Calculated properties

## Y5AlSi6O21 (C2)
PBEsol results
unit cell volume (Z = 2): 807.2 Å³

## TiV2C2 (R-3m)
r2SCAN results
unit cell volume (hexagonal axes, 15 atoms): 158.5 Å³

## Rb2Na2Li2Te5 (Imm2)
r2SCAN results
unit cell volume (Z = 2): 724.2 Å³

## Cu5PO4Te (P4/nmm)
BEEF-vdW results
unit cell volume (Z = 2): 307.5 Å³

## Ba3MgN (P63/mmc)
r²SCAN+rVV10 results
unit cell volume: 384.3 Å³
number of formula units Z: 2
volume per atom: 38.43 Å³

## Cu8ZnAl2 (P-1)
r2SCAN results
unit cell volume (Z = 1): 133.0 Å³

## Sm(SeO3)Cl (Pnma)
r²SCAN+rVV10 results
unit cell volume: 457.0 Å³
number of atoms in the cell: 24

## MgZrFeSn (F-43m)
r2SCAN results
unit cell volume (Z = 4): 280.8 Å³

## Hg2SeTe (P3m1)
Stillinger-Weber (force field) results
unit cell volume: 123.4 Å³
number of formula units Z: 1
volume per atom: 30.84 Å³

## Sr2PbHfO6 (P21/c)
r2SCAN results
unit cell volume (Z = 2): 282.8 Å³

## NbZn2 (Fd-3m)
r2SCAN results
unit cell volume: 353.3 Å³
number of formula units Z: 8

## TlNiHfF7 (Cmcm)
PBE+U results
unit cell volume: 597.6 Å³
number of formula units Z: 4

## Y2Ni3ZnGe4 (P-4m2)
r2SCAN results
unit cell volume: 162.2 Å³
number of formula units Z: 1

## Ba3Sr3Zn2CdSn3 (Imm2)
r²SCAN50+SOC results
unit cell volume: 838.9 Å³
number of atoms in the cell: 24

## MgLu2CoO6 (R-3)
PBEsol results
unit cell volume (hexagonal axes): 312.3 Å³
number of formula units Z: 3

## Mn2AlGe (I4mm)
HSEsol results
unit cell volume (8 atoms): 102.7 Å³
volume per atom: 12.84 Å³

## Cs6TaNbTe8 (P-43m)
r2SCAN results
unit cell volume: 788.2 Å³
number of formula units Z: 1

## ScFeGe (P-62m)
PBE results
unit cell volume: 144.2 Å³
number of atoms in the cell: 9

## Ba2GeP4 (I-42d)
r2SCAN results
unit cell volume (28 atoms): 753.8 Å³
volume per atom: 26.92 Å³

## Zn3BePoTe3 (R3m)
r²SCAN+rVV10 results
unit cell volume (hexagonal axes): 657.8 Å³
number of atoms in the cell: 24

## Li3NbS4 (Pmn2_1)
r2SCAN results
unit cell volume: 285.4 Å³
number of formula units Z: 2

## rock-salt potassium bromide
PBEsol results
unit cell volume: 278.0 Å³
number of atoms in the cell: 8
volume per atom: 34.75 Å³

## TaMo3N2 (C2/m)
LDA results
unit cell volume: 285.5 Å³
number of atoms in the cell: 24

## MgCu (P4mm)
MACE-MPA-0 (machine-learned potential) results
unit cell volume (6 atoms): 96.66 Å³

## NbMoWPt2Si6 (P1)
PBEsol results
unit cell volume: 157.3 Å³
number of atoms in the cell: 11

## cesium hexachlorohafnate (Cs2HfCl6) (P-3m1)
r2SCAN results
unit cell volume (27 atoms): 858.1 Å³

## Ca2LaPaN4 (P2/m)
r2SCAN results
unit cell volume (8 atoms): 130.4 Å³

## Ti5P3 (Pnma)
r2SCAN results
unit cell volume (32 atoms): 469.1 Å³
volume per atom: 14.66 Å³

## C8H10I2 (C2/c)
r²SCAN+rVV10 results
unit cell volume: 972.8 Å³
number of atoms in the cell: 80

## Cd2SeS (P-4m2)
PBEsol results
unit cell volume: 105.9 Å³
number of formula units Z: 1
volume per atom: 26.48 Å³

## ScTiAg4 (P4/mmm)
PET-OMat-S (machine-learned potential) results
unit cell volume (Z = 1): 108.4 Å³
volume per atom: 18.07 Å³

## Pb5STe4 (I4/mmm)
PBE results
unit cell volume: 677.8 Å³
number of formula units Z: 2